Calculations on NbV3O10 (P-4m2) with r²SCAN yield a powder SHG coefficient of 0.34 pm/V, a largest second-harmonic generation d coefficient for all-parallel polarisations of 0.47 pm/V and a Miller's ratio of 0.004 pm/V.
Calculations on CuInSiTe4 (I-4) with r²SCAN yield a powder SHG coefficient of 93.9 pm/V, a largest second-harmonic generation d coefficient for all-parallel polarisations of 128 pm/V and a Miller's ratio of 0.139 pm/V.
Calculations on Y2MgSnO6 (R3) with r²SCAN yield a powder SHG coefficient of 1.12 pm/V, a largest second-harmonic generation d coefficient for all-parallel polarisations of 1.66 pm/V and a Miller's ratio of 0.051 pm/V.
With r²SCAN, we obtain for BaAg2SiSe3S (Cm) a powder SHG coefficient of 7.69 pm/V, a largest second-harmonic generation d coefficient for all-parallel polarisations of 13.3 pm/V and a Miller's ratio of 0.049 pm/V.
With r²SCAN, we obtain for Sr3Ga3Ge2NbO14 (P321) a powder SHG coefficient of 0.79 pm/V, a largest second-harmonic generation d coefficient for all-parallel polarisations of 1.14 pm/V and a Miller's ratio of 0.054 pm/V.
Calculations on rhombohedral perovskite cesium germanium chloride with r²SCAN yield a powder SHG coefficient of 7.54 pm/V, a largest second-harmonic generation d coefficient for all-parallel polarisations of 12.6 pm/V and a Miller's ratio of 0.303 pm/V.
Calculations on 4H-zinc selenide (P63mc) with r²SCAN yield a powder SHG coefficient of 13.1 pm/V, a largest second-harmonic generation d coefficient for all-parallel polarisations of 25.4 pm/V and a Miller's ratio of 0.085 pm/V.
With r²SCAN, we obtain for MgBe2Te3 (Cc) a powder SHG coefficient of 8.08 pm/V, a largest second-harmonic generation d coefficient for all-parallel polarisations of 11.7 pm/V and a Miller's ratio of 0.055 pm/V.
Calculations on Ba2BiAlS5 (Cmc21) with r²SCAN yield a powder SHG coefficient of 4.38 pm/V, a largest second-harmonic generation d coefficient for all-parallel polarisations of 7.20 pm/V and a Miller's ratio of 0.040 pm/V.
With r²SCAN, we obtain for KLaGeS4 (P21) a powder SHG coefficient of 2.70 pm/V, a largest second-harmonic generation d coefficient for all-parallel polarisations of 5.90 pm/V and a Miller's ratio of 0.061 pm/V.